| Formula | Symmetry | Functional | Result |
|---|---|---|---|
| Sc$_{24}$Al$_{40}$O$_{95}$S | P1 | DFT-r2SCAN | cell volume V 1606 Å³; number of atoms in the cell 160 |
| MnP-type PdGe | Pnma | PET-OMat-S (machine-learned potential) | cell volume V 133.0 Å³; number of formula units Z 4 |
| Cs$_{3}$NaPd$_{2}$H$_{4}$ | Amm2 | DFT-r2SCAN | cell volume V 502.2 Å³; number of formula units Z 2 |
| CaNi$_{2}$In$_{2}$ | P$\bar{1}$ | r2SCAN+rVV10 | cell volume V 98.73 Å³; number of formula units Z 1 |
| RbZn2Sb2 | I4/mmm | DFT-PBE | cell volume V (Z = 2) 298.3 Å³; volume per atom 29.83 Å³ |
| CaW$_{15}$Rh$_{48}$ | Fmm2 | DFT-r2SCAN | cell volume V (256 atoms) 3617 Å³; volume per atom 14.13 Å³ |
| Cs$_{2}$Zn$_{3}$TeS$_{3}$ | Cc | r2SCAN+rVV10 | cell volume V 986.4 Å³; number of formula units Z 4; volume per atom 27.40 Å³ |
| Li$_{2}$CdAs$_{2}$ | P6$_{3}$mc | r2SCAN+rVV10 | cell volume V 205.7 Å³; number of formula units Z 2; volume per atom 20.57 Å³ |
| Ag2PtBr4 | Cmce | r2SCAN+rVV10 | cell volume V (Z = 4) 731.9 Å³ |
| LaPd$_{4}$Ga | Cmmm | DFT-PBEsol | cell volume V 212.1 Å³; number of formula units Z 2 |
| ZnGeN$_{2}$ | P$\bar{6}$m2 | PBE+D3(BJ) | cell volume V (Z = 1) 51.77 Å³; volume per atom 12.94 Å³ |
| Ru$_{5}$Ag$_{3}$ | Amm2 | DFT-PBEsol | cell volume V 236.7 Å³; number of atoms in the cell 16 |